1. Ga$_7$P$_3$As$_4$ (space group R3m), neutral As-site vacancy (site 2 of 4), relative to the pure elements, supercell of 42 atoms: r²SCAN formation energy E$_f$ 3.68 eV
2. Sn$_3$Se$_2$S$_2$ (space group C2/m), 300 K: r²SCAN+rVV10 50% quantile of the κ$_L$-weighted phonon frequency distribution 36 cm⁻¹, 90% quantile of the κ$_L$-weighted phonon frequency distribution 130 cm⁻¹
3. Na2GeN2 (space group I4/mmm): GGA-PBEsol lowest zone-center optical phonon frequency (negative if imaginary) 96.50 cm⁻¹
4. barium tetragermanate-type BaSi$_4$O$_9$ (space group P321), Cr dopant on a Si site, 6g site at (0.15, 0.66, 0.41), under growth conditions most favorable to the defect: r²SCAN with HSE06 band edges formation energy E$_f$ of the defect with charge +2 for a Fermi level at the top of the valence band -1.45 eV, formation energy E$_f$ of the defect with charge +1 for a Fermi level at the top of the valence band -1.04 eV, formation energy E$_f$ of the defect with charge 0 for a Fermi level at the top of the valence band 0.84 eV, formation energy E$_f$ of the defect with charge -1 for a Fermi level at the top of the valence band 4.54 eV, formation energy E$_f$ of the defect with charge -2 for a Fermi level at the top of the valence band 9.97 eV
5. Sr$_2$YCu$_3$O$_6$ (space group P4/mmm): r²SCAN+U energy above the hull (EAH) 33 meV/atom, density ρ 5.52 g/cm^3
6. Mg$_3$HfTi$_2$N$_6$ (space group C2/m), hole transport: r²SCAN + SOC (remark: The undoped crystal's own electrons and holes change the coefficient by 10 μV/K or more up to 10¹⁹ per cm³ at 900 K, and the second set's often at heavier doping and lower temperature too. Those values hang on the gap, and on giving electrons and holes the same relaxation time. r2SCAN usually makes a gap too narrow. HSE06 gives these bands a gap of 1.49 eV) maximum PF/τ at 300 K with a Seebeck coefficient of at least 100 μV/K in magnitude 8.6 ×10¹⁰ W/(m K² s)
7. Mn2InAl (space group P4/mmm): HSE (remark: doubtful) E$_f$ -0.04 eV atom⁻¹
8. Pb2(BO3)Br (space group P321), interstitial H, in the growth that favours it most: r²SCAN with HSE06 band edges formation energy ΔE$_f$ with the Fermi level at the center of the bandgap 1.19 eV